DFT results

## InB6As7 (Fmm2)
GFN1-xTB (tight binding) results
cell volume V: 983.1 Å³
number of formula units Z: 4

## monoclinic As₂SbSr (#12)
DFT (PBEsol) results
cell volume V: 435.8 Å³
number of atoms in the cell: 16
volume per atom: 27.24 Å³

## monoclinic AuNSc₃ (#15)
r2SCAN meta-GGA results
cell volume V (Z = 4): 336.8 Å³
volume per atom: 16.84 Å³

## CoS2 (Pa-3)
r2SCAN meta-GGA results
cell volume V: 168.8 Å³
number of formula units Z: 4

## ScAgCd2 (Fm-3m)
r²SCAN-L results
cell volume V (16 atoms): 320.1 Å³
volume per atom: 20.01 Å³

## orthorhombic Ba₃Ca (#65)
PET-OMat-S (machine-learned potential) results
cell volume V: 464.0 Å³
number of formula units Z: 2
volume per atom: 57.99 Å³

## trigonal HfNiSe₂ (#156)
r2SCAN meta-GGA results
cell volume V (4 atoms): 89.92 Å³
volume per atom: 22.48 Å³

## monoclinic Si₄VW (#12)
PET-MAD-S 1.6 (machine-learned potential) results
cell volume V (Z = 2): 154.2 Å³

## tetragonal CdHg₄Se₂Te₃ (#119)
DFT (PBEsol) results
cell volume V: 644.9 Å³
number of formula units Z: 2

## Ag4AuSnSb2 (P-4m2)
r2SCAN meta-GGA results
cell volume V (8 atoms): 165.8 Å³

## triclinic O₄₉W₁₆ (#1)
r2SCAN meta-GGA results
cell volume V (65 atoms): 858.0 Å³

## monoclinic ordered PbGeSe₁.₅Te₁.₅ (#8)
rVV10 results
cell volume V: 592.4 Å³
number of atoms in the cell: 20

## Al2BP3 (I-4m2)
DFT (PBEsol) results
cell volume V (12 atoms): 207.2 Å³

## tetragonal Si₂Zr (#139)
MACE-MPA-0 (machine-learned potential) results
cell volume V (Z = 2): 98.12 Å³
volume per atom: 16.35 Å³

## monoclinic Li₂Se₄SnZn (#7)
revPBE+D3 results
cell volume V: 377.0 Å³
number of formula units Z: 2

## FeB-type NiY (#62)
HSE06+D3 results
cell volume V (Z = 4): 150.2 Å³